Calculated properties

Formula	Space group	Case	lab value	Functional	Result
α-zirconium (Zr)	-	at 4.5 GPa	Zr (P63/mmc) at ambient pressure: linear thermal expansion coefficient 5.7 10⁻⁶/K (273 to 373 K); Zr (hcp, P63/mmc) at ambient pressure: Grüneisen parameter 0.9 (293 K), standard entropy 38.9 J/(mol K) (298 K); Zr (hexagonal, P63/mmc) at ambient pressure: heat capacity 25.2 J/(mol K) (298 K)	PBEsol	min. optical phonon freq. at Γ (imag. as negative) 60.39 cm^-1; mean linear expansion coefficient α at 300 K 3.664 ppm/°C; average Grüneisen parameter at 300 K 0.643; Cp at 300 K 24.85 J/(mol K); entropy S at T = 298.15 K 40.12 J/(mol K)
Zn2TeS	P-4m2	-	-	PET-OMAD-S (machine-learned potential)	mean linear expansion coefficient α at 300 K 9.384 ppm/°C; average Grüneisen parameter at 300 K 1.010; Cp at 300 K 94.44 J/(mol K); entropy S at T = 298.15 K 141.52 J/(mol K)